Simulation summary

Compound	Symmetry	Method	Result
Pd$_{4}$SnSb$_{12}$	Im$\bar{3}$, #204	r2SCAN+rVV10	total DOS at the Fermi energy calculated with SOC 0.46 per eV per atom
AuZn$_{4}$Ga	Imma, #74	DFT (r2SCAN)	total DOS at the Fermi energy calculated with SOC 0.24 per eV per atom
Ti$_{4}$CSb$_{2}$N	P$\bar{3}$m1, #164	DFT (r2SCAN)	total DOS at the Fermi energy calculated with SOC 0.49 per eV per atom
LiPa$_{4}$O$_{10}$	I4/m, #87	DFT (r2SCAN)	total DOS at the Fermi energy calculated with SOC 0.71 per eV per atom
Mg$_{4}$Au$_{3}$Zn	P4/mmm, #123	DFT (r2SCAN)	total DOS at the Fermi energy calculated with SOC 0.29 per eV per atom
NaPtVO$_{5}$	C2/c, #15	DFT (r2SCAN)	total DOS at the Fermi energy calculated with SOC 0.16 per eV per atom; spin-orbit-corrected cohesive energy E$_{coh}$ 4.88 eV/atom
V$_{5}$Pt$_{4}$Ga	P4/mmm, #123	DFT (r2SCAN)	total DOS at the Fermi energy calculated with SOC 0.59 per eV per atom
Ag2PbSbCl8	P2/m	r2SCAN+rVV10	total DOS at the Fermi energy calculated with SOC 0.25 per eV per atom